| Compound | Space group | Functional | Remark | Result |
|---|---|---|---|---|
| TiO2-II | Pbcn | MACE-MPA-0 (machine-learned potential) | - | unit cell volume (12 atoms) 126.9 Å³; volume per atom 10.57 Å³ |
| K$_3$B$_6$O$_{10}$Br | #160 | DFT (r2SCAN) | - | unit cell volume (hexagonal axes) 784.8 Å³; number of formula units Z 3; volume per atom 13.08 Å³ |
| ZnSe | - | PET-OMat-S (machine-learned potential) | - | volume of the conventional unit cell (8 atoms) 189.1 Å³ |
| RhNiO$_3$ | #148 | r²SCAN+U | - | cell volume V (hexagonal axes, Z = 6) 303.3 Å³; volume per atom 10.11 Å³ |
| Sn$_3$Ge$_2$Si$_7$ | #156 | DFT (r2SCAN) | - | volume of the unit cell (12 atoms) 288.0 Å³ |
| Bi$_3$Pd | #15 | DFT (r2SCAN) | - | volume of the unit cell (32 atoms) 885.1 Å³; volume per atom 27.66 Å³ |
| CaCu3Se3 | R-3 | r²SCAN+rVV10 | - | unit cell volume (hexagonal axes) 834.5 Å³; number of atoms in the cell 42 |
| CrTiNb$_2$N$_4$ | #10 | DFT-PBE | - | volume of the unit cell (8 atoms) 80.21 Å³; volume per atom 10.03 Å³ |
| Ga$_3$B$_2$P$_5$ | #44 | MS1 | - | volume of the unit cell 329.5 Å³; number of atoms in the cell 20 |
| Pd$_4$Hf$_3$Si$_4$ | #71 | vdW-DF2 | - | cell volume V 378.3 Å³; number of atoms in the cell 22 |
| Ga$_5$NP$_4$ | #160 | PET-OMAD-S+D3(BJ) (machine-learned potential) | - | cell volume V (hexagonal axes) 533.5 Å³; number of formula units Z 3; volume per atom 17.78 Å³ |
| InCa$_3$Sb$_2$N | #71 | r²SCAN+rVV10 | - | conventional cell volume 342.9 Å³; number of atoms in the cell 14 |
| Li4UO5 | I4/m | hybrid DFT (HSE06) | - | unit cell volume 198.2 Å³; number of atoms in the cell 20 |
| Zn$_2$HgMgS$_4$ | #121 | DFT (r2SCAN) | - | cell volume 348.0 Å³; number of formula units Z 2 |
| SnHgF$_6$ | #148 | DFT-PBEsol | - | cell volume (hexagonal axes, Z = 3) 371.7 Å³ |
| MgCsAs | #129 | DFT (r2SCAN) | - | unit cell volume 186.5 Å³; number of atoms in the cell 6 |
| Mn$_2$AgLaBa$_3$O$_9$ | #150 | DFT (r2SCAN) | - | unit cell volume (Z = 3) 696.0 Å³ |
| Cu$_2$SiS$_3$ | #44 | DFT (r2SCAN) | - | cell volume V 209.2 Å³; number of atoms in the cell 12 |
| BaCdTlH | P4/nmm | rev-vdW-DF2 | - | cell volume V (Z = 2) 203.1 Å³ |
| Ta$_2$YTiO$_8$ | #5 | SevenNet-l3i5 (machine-learned potential) | - | cell volume 286.1 Å³; number of formula units Z 2 |
| Al$_2$GaInP$_4$ | #1 | GFN1-xTB (tight binding) | - | unit-cell volume 181.9 Å³; number of formula units Z 1 |
| MgSO4 | Cmcm | DFT-PBEsol | - | volume of the unit cell (24 atoms) 286.0 Å³ |
| Nb2GeSe2 | R-3m | r²SCAN+D3(BJ) | - | unit cell volume (hexagonal axes, Z = 3) 308.3 Å³ |
| Ni$_{12}$Fe$_5$La$_2$ | #12 | DFT (r2SCAN) | - | cell volume 502.7 Å³; number of atoms in the cell 38 |
| CuSbCl$_4$ | #10 | MACE-MPA-0+D3(BJ) (machine-learned potential) | - | volume of the unit cell 145.9 Å³; number of formula units Z 1 |
| CrSeCl | #156 | DFT-PBE | - | cell volume 76.83 Å³; number of atoms in the cell 3 |
| AlMn$_2$Ge | #107 | hybrid DFT (HSE06) | doubtful: the cells may be in different spin or electronic states, so their differences needn't come from the stated change | unit cell volume 105.1 Å³; number of formula units Z 2; volume per atom 13.13 Å³ |
| InHf$_4$MgC$_2$ | #187 | SevenNet-0 (machine-learned potential) | - | unit-cell volume 146.2 Å³; number of atoms in the cell 8; volume per atom 18.28 Å³ |
| AlGaN$_2$ | #160 | DFT-PBEsol | - | conventional cell volume (hexagonal axes) 131.1 Å³; number of atoms in the cell 12 |
| Pt$_3$TiSi$_3$Ge | #6 | SevenNet-0 (machine-learned potential) | doubtful: it relaxed to a cell whose proportions differ from the given one's by over 8% | unit cell volume 127.0 Å³; number of formula units Z 1; volume per atom 15.87 Å³ |
| Cu2AlCl6 | Ibam | r²SCAN+rVV10 | - | unit cell volume 875.2 Å³; number of atoms in the cell 36; volume per atom 24.31 Å³ |
| Be$_2$ScGe$_2$ | #164 | DFT (r2SCAN) | - | unit-cell volume (Z = 1) 79.10 Å³; volume per atom 15.82 Å³ |